tetragonal Bi9CoNd5 in P4/n
functional: PBE
cell volume V: 936.9 Å³
number of formula units Z: 2
volume per atom: 31.23 Å³

Na2O in Fm-3m
functional: PBEsol
cell volume V: 169.0 Å³
number of atoms in the cell: 12

tetragonal potassium oxide in P42/mnm
functional: HSE06
cell volume V (Z = 2): 155.7 Å³
volume per atom: 25.95 Å³

OsSbSe in P21/c
functional: r2SCAN+rVV10
cell volume V (Z = 4): 239.4 Å³

rhombohedral Ta15Pb2O32 in R-3
functional: vdW-DF3-opt2
cell volume V (hexagonal axes, Z = 3): 1873 Å³

orthorhombic W6Ta in Fmmm
functional: SevenNet-0 (machine-learned potential)
cell volume V: 461.9 Å³
number of atoms in the cell: 28
volume per atom: 16.50 Å³

Ru6Ge2Si in P-6
functional: PW91
cell volume V: 128.9 Å³
number of formula units Z: 1

tetragonal Au3AsSe4 in I-42m
functional: PET-OMat-S (machine-learned potential)
cell volume V: 423.8 Å³
number of formula units Z: 2

rhombohedral TlSbCl6 in R-3
functional: r2SCAN+rVV10
cell volume V (hexagonal axes, 24 atoms): 638.6 Å³
volume per atom: 26.61 Å³

rhombohedral Mo3NbTi in R3m
functional: PBEsol
cell volume V (hexagonal axes, 15 atoms): 235.6 Å³

orthorhombic InAgCa2 in Amm2
functional: PET-MAD-S 1.6 (machine-learned potential)
cell volume V: 228.2 Å³
number of formula units Z: 2
volume per atom: 28.52 Å³

NbCu3 in P4/nmm
functional: r2SCAN+SOC
cell volume V (Z = 2): 105.4 Å³